r2SCAN meta-GGA gives Sc$_{6}$MgRu$_{5}$ intermetallic (Immm) a R at λ = 450 nm of 42 %, a R at λ = 550 nm of 46 %, a R at λ = 633 nm of 47 % and a R at λ = 650 nm of 47 %.

Boltzmann equation in r2SCAN+rVV10 predicts that Be5Te4S (I-4) (temperature: 300) has an average κ$_{lat}$ (r2SCAN+vdW, 300 K) of 30.9 W/(m K), a minimum over directions of the lattice thermal conductivity κ$_{l}$ at 300 K from r2SCAN Boltzmann transport of 30.61 W/(m K), a ratio of maximum to minimum directional lattice thermal conductivity at 300 K from the Boltzmann transport equation with the r2SCAN functional of 1.01, an average relative linewidth ⟨Γ/ω⟩ at 300 K from the r2SCAN phonon Boltzmann equation of 0.33 % and a relative coherence contribution to the lattice thermal conductivity at 300 K (BTE, r2SCAN) of 0.27 %.

r2SCAN meta-GGA gives calcium ruthenium germanide (CaRuGe$_{2}$) (P2$_{1}$/m) a wavelength of the dip in R(λ) of 600 nm and a minimum reflectance of the dip of 42 %.

r2SCAN+rVV10 predicts that a (130) slab of barium yttrium copper telluride (BaYCuTe$_{3}$) (Cmcm) (outermost layer Cu, subsurface Ba) has an E$_{surf}$ of 0.49 J m-2.

r2SCAN meta-GGA gives amorphous Zr0.7La0.3O1.85 on 4H-SiC (remark: a learned potential made the glass) a density of the insulating layer of 5.411 g cm⁻³ and a high-frequency dielectric constant of the insulator of 4.270.

a dielectric-dependent hybrid+SOC predicts that the junction between SrSnO$_{3}$ and PbTiO$_{3}$, coherently strained to (001)-oriented PbTiO$_{3}$ (remark: this method failed a lab check: barrier for electrons) has a conduction-band edge of PbTiO$_{3}$ above that of SrSnO$_{3}$ of -0.307 eV.

r2SCAN+rVV10 shifted to the HSE06 gap predicts that C$_{9}$H$_{13}$NOS$_{2}$ (P2$_{1}$/m) has a threshold energy for direct absorption of 1 per micrometer of 3.85 eV, a computed absorption onset energy minus bandgap of 0.08 eV, a threshold energy for direct absorption of 10 per micrometer of 3.91 eV, a direct-transition absorption coefficient α(589 nm) of 0.00 per μm and an ideal solar cell efficiency η (thickness L = 0.5 μm, direct absorption) of 0.2 %.

SevenNet-0 (machine-learned potential) gives MgMnSTe (Pmc21) an average volume per atom of 27.3 Å³/atom.